rev-vdW-DF2 predicts that monoclinic PbSe3 [P21/m] has a unit cell volume (8 atoms) of 234.4 Å³.

DFT-PBEsol predicts that monoclinic Ag2Au2O4PbSn [C2] has a volume of the conventional unit cell of 334.5 Å³, a number of atoms in the cell of 20 and a volume per atom of 16.72 Å³.

DFT-r2SCAN predicts that rhombohedral As2Ga5N2Sb [R3m] has a cell volume (hexagonal axes, Z = 3) of 571.6 Å³.

DFT-HSE06 predicts that wurtzite magnesium telluride [P63mc] has a unit cell volume of 135.3 Å³ and a number of atoms in the cell of 4.